[DD-RSH-CAM] orthorhombic MgAlF5 [Immm, no. 71]: offset of the lowest direct gap above the band gap calculated with DD-RSH-CAM = 0.00 eV
[r2SCAN] rhombohedral Rh3In3Sn [R-3m, no. 166]: DOS at EF with SOC = 0.44 per eV per atom
[r2SCAN] rhombohedral ScHf4N5 (0001) [R-3m, no. 166], terminated by a half layer of Sc, with N beneath: outward shift δz of outer Sc atoms with respect to mid-slab = -0.20 Å
[r2SCAN+rVV10] triclinic C24H20Cl2CuN4O4 [P-1, no. 2]: density of states effective mass for electrons = 6.6 m_0, NC (300 K) = 4.3e+20 cm^-3, energy separation to the next conduction band of the same spin = 0.29 eV, separation between the spin-up and spin-down conduction band minima = 0.36 eV, effective hole mass = 38 m_0, density of states effective mass of holes = 9.0 m_0
[r2SCAN with HSE06 band edges] BaGa2Si2O8 [C2/c], P on Si's site, site 8f at 0.08 0.36 0.52, in the growth that favours it most: formation energy (charge +1, Fermi level at VBM) = -3.57 eV, formation energy (charge -1, Fermi level at VBM) = 6.66 eV
[HSE06] zircon (ZrSiO4), Lu_Zr, 1 out of 8 (remark: doubtful): total spin moment ms of the cell = 0.250 Bohr magnetons, maximum site-projected spin moment = 0.020 Bohr magnetons
[r2SCAN with HSE06 band edges] hexagonal MoO3 [P6_3/m, no. 176], V_O, 6h position, fractional coordinates 0.01, 0.28, 0.25 (remark: further charges may be stable): N_unpaired (q = +2) = 0.00, N_unpaired (q = +1) = 1, N_unpaired (q = 0) = 0.00
[r2SCAN] tetragonal BeGeN2 [P-4m2, no. 115]: formation energy = -0.76 eV/atom
[r2SCAN+D3(BJ)] orthorhombic AsNF2 [Cmc2_1, no. 36]: volume per atom = 14.9 Å³/atom
[r2SCAN] tetragonal Tl2HgCdO4 (210) [P4/mmm, no. 123] (remark: perhaps lowered by a distortion): surface energy per unit area = 0.05 J/m²
[r2SCAN] Ca2Rh2Sb [C2/c]: n(Rh 4d) per atom summed over filled states = 8.7, occupied Rh 4d band center relative to the Fermi level = -2.04 eV, n(Sb 5s) per atom summed over filled states = 1.7, occupied Sb 5s band center relative to the Fermi level = -10.07 eV, n(Sb 5p) per atom summed over filled states = 3.8, occupied Sb 5p band center relative to the Fermi level = -3.69 eV
[r2SCAN with HSE06 band edges] monoclinic SrP3 [C2/m, no. 12], H_i (remark: further charges may be stable): (+/−) charge transition level above the VBM = 0.89 eV, (+/−) charge transition level below the CBM = 0.08 eV